Calculations on SrIrPdSi2 (strontium iridium palladium silicide) [I-4m2, no. 119] with r2SCAN yield an interband ε2 (3 eV) of 8.8 and an interband ε2 (5 eV) of 5.3.